Computed values

- trigonal Ba3CaTc2N6 (barium calcium technetium nitride) (P-3m1): HSE06 hybrid DFT theoretical bandgap energy 2.01 eV
- cubic CdZn3S4 (cadmium zinc sulfide) (P-43m), (210) slab, terminated by a half-occupied layer of Zn over S, Zn (out of CdZn) and S, from the bulk band edges: r2SCAN meta-GGA VBM depth below vacuum 6.04 eV
- Ga26Ge12Se62 glass: r2SCAN+rVV10 (remark: a learned potential made the glass) mean Born charge of Ga 2.41 e, mean Born charge of Ge 2.42 e, mean Born charge of Se -1.47 e
- tetragonal La2Pt3AgAs4 (lanthanum platinum silver arsenide) (P-4m2): r2SCAN meta-GGA electron occupation of the 4d subshell per silver atom 9.6, occupied Ag 4d band centre relative to EF -5.50 eV, electron occupation of the 4s subshell per arsenic atom 1.6, occupied As 4s band centre relative to EF -11.79 eV, electron occupation of the 4p subshell per arsenic atom 3.6, occupied As 4p band centre relative to EF -4.33 eV
- tetragonal NbSiSb (P4/nmm): r2SCAN meta-GGA bulk modulus 142 GPa
- orthorhombic RaCa2(CO3)2F2 (Cmcm): r2SCAN meta-GGA average Bader volume of Ra 27.7 Å³, average Bader volume of Ca 11.6 Å³, average Bader volume of C 2.9 Å³, average Bader volume of O 14.8 Å³, average Bader volume of F 15.7 Å³
- CoZn7 (Fm-3m): r2SCAN meta-GGA imaginary part of the interband dielectric function at 0.5 eV 42, imaginary part of the interband dielectric function at 0.75 eV 37, imaginary part of the interband dielectric function at 1 eV 36, imaginary part of the interband dielectric function at 1.25 eV 33, imaginary part of the interband dielectric function at 1.5 eV 35, imaginary part of the interband dielectric function at 2 eV 35
- Zr3V on an amorphous SiO2 substrate: r2SCAN with HSE06 band edges (remark: a learned potential made the glass; doubtful) EF − Ev at the interface 5.629 eV
- hexagonal Y3Mg3NiPt2 intermetallic (P-62m): r2SCAN meta-GGA shear modulus μ 23.8 GPa, Young's modulus (Y) 65.2 GPa, Poisson's ratio 0.37, theoretical density 6.98 g/cm3, B 84.7 GPa, A^U 0.21
- Y14N9S5 (R-3m): r2SCAN meta-GGA theoretical density 5.39 g/cm3, decomposition energy (negative if stable) 5 meV/atom, cohesive energy (E_coh) 6.19 eV per atom, DOS at EF 0.21 per eV per atom
- tetragonal Ag3CuIn4Te8 (silver copper indium telluride) (P-4), free carriers (electrons): HSE06 + spin-orbit coupling Seebeck coefficient at 600 K and a carrier concentration of 1e+18 cm⁻³ -273 μV/K, Seebeck coefficient at 600 K and a carrier concentration of 1e+19 cm⁻³ -114 μV/K, Seebeck coefficient at 600 K and a carrier concentration of 1e+20 cm⁻³ -59 μV/K
- rhombohedral Fe4GaGe3 (iron gallium germanide) (R3): DFT (PBEsol) mean density of states in a window of roughly ±0.2 eV centred on EF 0.837 states/eV per atom, spin polarisation of the electronic states near the Fermi level -70.70 %, max. atomic spin moment ms 1.401 Bohr magnetons
- Pd2AuCuSn4 (P312): HSE06 hybrid DFT mean density of states in a window of roughly ±0.4 eV centred on EF 0.292 states/eV per atom
- rhombohedral Na2HfSeO6 (R-3): MACE-MPA-0 (machine-learned potential) lowest optical-branch frequency at the BZ center (negative for an imaginary mode) 54.35 cm^-1
- tetragonal SrCa2BiN (strontium calcium bismuth nitride) (P4/mmm), temperature: 600 K: r2SCAN+rVV10 lattice contribution to the thermal conductivity 2.1 W/(m·K), phonon thermal conductivity of the isotopically pure crystal 2.1 W/(m·K), κph with boundary scattering for 100 nm grains 1.8 W/(m·K), thermal diffusivity of the lattice 1.3 mm²/s, isochoric heat capacity per unit volume 1.64 MJ/(m³ K), anharmonic phonon linewidth as a percentage of phonon frequency (weighted by heat capacity) 5.2
- orthorhombic BaPd5Ga3 intermetallic (Cmcm): r2SCAN meta-GGA product of resistivity and electron mean free path along the least favourable axis 27.8 ×10⁻¹⁶ Ω m²
- monoclinic C3H7BaN3O3S3 (P2_1/c): r2SCAN+rVV10 energy separation between the two highest valence bands 0.00 eV
- baddeleyite-type hafnium oxide, oxygen divacancy (V_O–V_O): PBE0 pair binding energy (positive means attraction) for V_O′ + V_O′ → (V_O–V_O)′′ 0.52 eV, pair binding energy (positive means attraction) for V_O′′ + V_O′ → (V_O–V_O)′′′ 0.55 eV
- BaNbS3 (Pm-3m): r2SCAN meta-GGA formation energy -1.70 eV per atom
- orthorhombic BiSbO3 (Pna2_1), under uniaxial strain of +3% in the [100] direction: SevenNet-0 (machine-learned potential) average volume per atom 18.7 Å^3/atom
- rhombohedral Y3RhO6 (yttrium rhodium oxide) (R-3): r2SCAN meta-GGA B 144 GPa
- Ge18As42Te40 glass: r2SCAN+rVV10 (remark: a learned potential made the glass) mass per unit volume 5.16 g/cm3
- tetragonal Ba2SeH2 (I4/mmm), under uniaxial strain of +0.8% in the [100] direction: HSE06 hybrid DFT c-axis length 13.79 Å, theoretical density 4.860 g/cm3, avg. NN distance rNN 2.805 Å, distance from barium to the closest atom in its first coordination shell 2.631 Å, longest Ba bond length in the first coordination shell 2.639 Å, ⟨ε⊥⟩ -0.138 %
- monoclinic Pb2Sn2HgS5 (lead tin mercury sulfide) (Cm), Cm configuration, 62% heteroatomic pairs: DFT-LDA (remark: doubtful: it includes the strain energy of another functional's geometry) relative energy vs. the Cm ordering with 14% heteroatomic pairs 5.486 meV/atom
- tetragonal Ba6Hf5S16 (barium hafnium sulfide) (I4/mmm), (100) slab, terminated by Ba6Hf5S16 over Ba6Hf5S16, from the bulk band edges: r2SCAN+rVV10 VBM depth below vacuum 4.99 eV
- Ba2CaO3 (P-3m1), electrons: HSE06 + spin-orbit coupling Seebeck coefficient at 300 K and a carrier concentration of 1e+18 cm⁻³ -520 μV/K, Seebeck coefficient at 300 K and a carrier concentration of 1e+19 cm⁻³ -324 μV/K, Seebeck coefficient at 300 K and a carrier concentration of 1e+20 cm⁻³ -144 μV/K, Seebeck coefficient at 300 K and a carrier concentration of 1e+21 cm⁻³ -37 μV/K
- KBePO4 (Pna21), Ba on K's site, in the growth that favours it most: r2SCAN with HSE06 band edges (remark: further charges may be stable) formation energy ΔEf with the Fermi level at the center of the bandgap 0.18 eV
- hexagonal MnAl2Si (manganese aluminum silicide) (P6_3/mmc): r2SCAN meta-GGA mean density of states in a window of roughly ±0.2 eV centred on EF 0.431 states/eV per atom
- triclinic C14H18BrClN2 (P-1): r2SCAN+rVV10 electron occupation of the 4p subshell per bromine atom 5.0, occupied Br 4p band center relative to the valence band maximum -2.86 eV, electron occupation of the 3p subshell per chlorine atom 5.7, occupied Cl 3p band center relative to the valence band maximum -1.13 eV
- hexagonal Ti2MoSi2N6 (P6_3/mmc): r2SCAN meta-GGA ratio of the two largest principal plasma energies (smaller/larger) 1, flat-surface solar absorptance 64 %, visible light transmission (VLT) at 200 nm film thickness 4 %, plasmonic figure of merit −ε′/ε″ at 555 nm 0.00, reflectance R at λ = 555 nm 17 %, polarization contrast in reflectance at 555 nm 2 points
- monoclinic Na2MnGeO4 (Pc): r2SCAN+U electron effective mass m* 0.42 m0
- monoclinic ZnGeAsP (Cc): HSE06 hybrid DFT theoretical minimum vertical gap between the valence and conduction bands 1.63 eV, theoretical band gap with SOC 1.57 eV, theoretical density 4.73 g/cm3, decomposition energy (negative if stable) 3 meV/atom